Simulation summary

Formula; Space group; Theory; Remark; Result
SrCuGe (strontium copper germanide); P-6m2; r2SCAN; -; conventional cell volume (Z = 1) 69.93 Å³
WGa₂SbO₈; Cmmm; PBEsol; -; "conventional cell volume 262.4 Å³; number of atoms in the cell 24"
ReSSe; P3m1; r2SCAN+D3(BJ); -; "conventional cell volume (Z = 3) 172.9 Å³; volume per atom 19.21 Å³"
NaCl-type tin monoselenide; -; SCAN; -; conventional cell volume (8 atoms) 216.1 Å³
intermetallic Ru₂CoPt₄Ag; P4/mmm; HSE06; doubtful; "conventional cell volume (Z = 1) 121.1 Å³; volume per atom 15.14 Å³"
intermetallic TaV₂Os; Fm-3m; r2SCAN; -; "conventional cell volume 229.1 Å³; number of atoms in the cell 16; volume per atom 14.32 Å³"
NaP3O8; C2/m; r2SCAN; -; "conventional cell volume (Z = 2) 261.8 Å³; volume per atom 10.91 Å³"
In₅GaSe₆ (indium gallium selenide); Cm; rev-vdW-DF2; -; conventional cell volume (24 atoms) 696.2 Å³